{"compound": "ordered Ba₀.₅Sr₁.₅MgP₂", "space_group": "Cm, no. 8", "method": "DFT-PBEsol", "lowest optical phonon frequency at Γ (imaginary shown as negative) [cm^-1]": 76.96, "ε∞ (isotropic average)": 8.356, "static refractive index n(0) averaged over directions": 2.891}
{"compound": "InSbO3", "space_group": "R3m", "method": "DFT (LDA)", "lowest optical phonon frequency at Γ (imaginary shown as negative) [cm^-1]": 139.7}
{"compound": "MgHfZn2", "space_group": "Fm-3m", "method": "DFT-HSE06", "lowest optical phonon frequency at Γ (imaginary shown as negative) [cm^-1]": 144.1}
{"compound": "gallium sesquioxide", "space_group": "R3̄, no. 148", "observed": "Ga2O3 (C2/m): refractive index = 1.88 (single crystal, at 980 nm, higher of two values); Ga2O3 (β, C2/m): electronic permittivity = 3.57", "method": "DFT-PBEsol", "lowest optical phonon frequency at Γ (imaginary shown as negative) [cm^-1]": 133.3, "ε∞ (isotropic average)": 4.247, "static refractive index n(0) averaged over directions": 2.061}
{"compound": "MgLa₂HfO₆", "space_group": "R3̄, no. 148", "method": "MACE-MPA-0 (machine-learned potential)", "lowest optical phonon frequency at Γ (imaginary shown as negative) [cm^-1]": -50.04}
{"compound": "Ba₂OPo", "space_group": "P4/nmm, no. 129", "method": "DFT-HSE06", "lowest optical phonon frequency at Γ (imaginary shown as negative) [cm^-1]": 31.37}
{"compound": "ordered Mg₀.₇₅Zn₀.₂₅S₀.₂₅Te₀.₇₅", "space_group": "R3m, no. 160", "method": "PET-OMAD-S (machine-learned potential)", "lowest optical phonon frequency at Γ (imaginary shown as negative) [cm^-1]": 52.10}
{"compound": "Li2TlPO4", "space_group": "I-42m", "system": "-1.5% uniaxial strain along [100]", "method": "DFT-r2SCAN", "lowest optical phonon frequency at Γ (imaginary shown as negative) [cm^-1]": 46.32}